Calculated properties

Q: What does HSE06 give for CaMnSn (P4/nmm)?
A: The unit cell volume is 155.9 Å³, the number of formula units Z is 2 and the volume per atom is 25.99 Å³.

Q: What does HSE06 give for InSn3C3N (Pm)?
A: The unit cell volume (Z = 1) is 126.1 Å³.

Task: estimate the EAM (force field) result for W₂MoPt (R3̄m).
Answer: unit cell volume (hexagonal axes, 12 atoms) 201.3 Å³ and volume per atom 16.78 Å³

Task: estimate the r2SCAN+rVV10 result for KNa2GdI6 (C2).
Answer: unit cell volume (Z = 2) 839.8 Å³

Task: estimate the SOGGA result for L12 ScIr3 (Pm-3m).
Answer: unit cell volume 58.73 Å³, number of atoms in the cell 4 and volume per atom 14.68 Å³

Task: estimate the r2SCAN+rVV10 result for HgGa₂SnAs₄ (I4̄).
Answer: unit cell volume (16 atoms) 401.4 Å³ and volume per atom 25.09 Å³

Q: What does PBEsol give for YSc₃Cu₄Si₄ (C2/m)?
A: The unit cell volume is 385.7 Å³ and the number of atoms in the cell is 24.

Task: estimate the r2SCAN result for Y₂ON (C2/c).
Answer: unit cell volume 454.1 Å³, number of atoms in the cell 32 and volume per atom 14.19 Å³

Task: estimate the r2SCAN result for SrCa₃Ru₄P₄ (I4mm).
Answer: unit cell volume 531.3 Å³, number of atoms in the cell 24 and volume per atom 22.14 Å³

Q: What does PBEsol give for HfC (P63mc)?
A: The unit cell volume (8 atoms) is 113.6 Å³.

Q: What does r2SCAN+SOC give for Sr₂Pt₂Si₃Ge₃ (C2)?
A: The unit cell volume is 390.9 Å³ and the number of formula units Z is 2.

Q: What does EAM (force field) give for MoWPd2Pt2 (Pmm2)?
A: The unit cell volume is 189.3 Å³, the number of atoms in the cell is 12 and the volume per atom is 15.78 Å³.